{"formula": "LaBi3Fe4O12", "sg": "Pm", "xc": "r2SCAN+U", "magnitude of the Fe spin magnetic moment with spin-orbit coupling [μ_B]": 3.93}
{"formula": "PuF5", "sg": "I4/m", "xc": "r2SCAN+rVV10", "magnitude of the Pu spin magnetic moment with spin-orbit coupling [μ_B]": 2.47}
{"formula": "KTlPu₂Br₈", "sg": "P2/m, monoclinic", "xc": "r2SCAN+U", "magnitude of the Pu spin magnetic moment with spin-orbit coupling [μ_B]": 4.62}
{"formula": "CsTl₂NpCl₆", "sg": "P2₁/c, monoclinic", "xc": "r2SCAN+U", "magnitude of the Np spin magnetic moment with spin-orbit coupling [μ_B]": 3.58, "net spin magnetic moment including spin–orbit interaction [μB per formula unit]": 3.88}